formula & space group & theory & volume [Å³ per atom] \\
\hline
BaYPdTe3 & Cmcm & r2SCAN+rVV10 & 30.7 \\